{"compound": "Li2Cu2SiTe3Se", "space_group": "Pnma", "method": "r2SCAN", "unit cell volume [Å³]": 850.0, "number of atoms in the cell": 36}
{"compound": "antimony oxysulfide", "space_group": "Cmc21", "method": "r2SCAN", "unit cell volume (20 atoms) [Å³]": 440.2, "volume per atom [Å³]": 22.01}
{"compound": "cadmium tetraphosphide", "space_group": "P21/c", "method": "r2SCAN+rVV10", "unit cell volume [Å³]": 204.0, "number of atoms in the cell": 10}
{"compound": "ditantalum pentoxide", "space_group": "C2/m", "method": "r2SCAN+rVV10", "unit cell volume [Å³]": 1006, "number of formula units Z": 8, "volume per atom [Å³]": 17.96}
{"compound": "NbSeTe", "space_group": "P-6m2", "method": "PBE+D3(BJ)", "unit cell volume [Å³]": 138.9, "number of formula units Z": 2}
{"compound": "B20 ruthenium monosilicide", "method": "MACE-MPA-0 (machine-learned potential)", "unit cell volume [Å³]": 105.3, "number of atoms in the cell": 8}
{"compound": "Ag2MnSnBr6", "space_group": "R-3", "method": "PET-OMat-S (machine-learned potential)", "unit cell volume (hexagonal axes) [Å³]": 882.5, "number of atoms in the cell": 30}
{"compound": "Mg3CdZr4Zn4", "space_group": "I4mm", "method": "SevenNet-l3i5 (machine-learned potential)", "remark": "doubtful: it relaxed to a cell whose proportions differ from the given one's by over 8%", "unit cell volume [Å³]": 480.6, "number of atoms in the cell": 24}
{"compound": "HgBeS2", "space_group": "I-42d", "method": "HSE06", "unit cell volume (16 atoms) [Å³]": 306.1}
{"compound": "Cs3AgTe", "space_group": "P3m1", "method": "r2SCAN+rVV10", "unit cell volume (5 atoms) [Å³]": 264.5}
{"compound": "CaMg2Ag4", "space_group": "I4/mmm", "method": "PET-OMAD-S (machine-learned potential)", "unit cell volume [Å³]": 276.0, "number of atoms in the cell": 14, "volume per atom [Å³]": 19.72}
{"compound": "ReSTe", "space_group": "F-43m", "method": "PET-OMAD-S (machine-learned potential)", "unit cell volume (Z = 16) [Å³]": 1013}